When TiNb10 (C2/m) is calculated with r²SCAN, the ρλ along the worst axis is 7.39 ×10⁻¹⁶ Ω m².

When Al6BaCo (P4/mmm, tetragonal) is calculated with r²SCAN, the ρλ along the worst axis is 27.2 ×10⁻¹⁶ Ω m².

We ran r²SCAN+rVV10 on Mn2CrTe6 (P-31m) and found that its ρλ along the worst axis is 60.2 ×10⁻¹⁶ Ω m².

When Al3Mg (P6_3/mmc, hexagonal) is calculated with r²SCAN, the ρλ along the worst axis is 8.55 ×10⁻¹⁶ Ω m².

When AgPd6Pt (P4/mmm, tetragonal) is calculated with r²SCAN, the ρλ along the worst axis is 11.9 ×10⁻¹⁶ Ω m² and the degree of transport spin polarisation is 14 %.

When Ag3Au2Ca4 (P-3m1, trigonal) is calculated with r²SCAN, the ρλ along the worst axis is 21.5 ×10⁻¹⁶ Ω m².

When AsMgO6Pt (P-31c, trigonal) is calculated with r²SCAN, the ρλ along the worst axis is 51.8 ×10⁻¹⁶ Ω m² and the degree of transport spin polarisation is -100 %.

When SnTe4V (C2/m, monoclinic) is calculated with r²SCAN+rVV10, the ρλ along the worst axis is 92.1 ×10⁻¹⁶ Ω m².

We ran r²SCAN on LaNi3Pt2 (Cmmm) and found that its ρλ along the worst axis is 16.7 ×10⁻¹⁶ Ω m² and its degree of transport spin polarisation is -1 %.

We ran r²SCAN on Ca4IrZn3 (Pmm2, orthorhombic) and found that its ρλ along the worst axis is 34.6 ×10⁻¹⁶ Ω m².

We ran r²SCAN on Al3Au4SnSr2 (P-4m2, tetragonal) and found that its ρλ along the worst axis is 73.5 ×10⁻¹⁶ Ω m².

We ran r²SCAN on Co12Nd2P7 (P-6, hexagonal) and found that its ρλ along the worst axis is 50.3 ×10⁻¹⁶ Ω m² and its degree of transport spin polarisation is 55 %.

We ran r²SCAN on CaSc2Rh3 (P4/mmm) and found that its ρλ along the worst axis is 14.8 ×10⁻¹⁶ Ω m².

We ran r²SCAN on Sc2Mo4Cu3C3 (C2/c) and found that its ρλ along the worst axis is 37.8 ×10⁻¹⁶ Ω m².

When Au4Ba2BiGa3 (P-4m2, tetragonal) is calculated with r²SCAN, the ρλ along the worst axis is 45.9 ×10⁻¹⁶ Ω m².

We ran r²SCAN on Co6FeGe (P-6m2, hexagonal) and found that its ρλ along the worst axis is 12.3 ×10⁻¹⁶ Ω m² and its degree of transport spin polarisation is 73 %.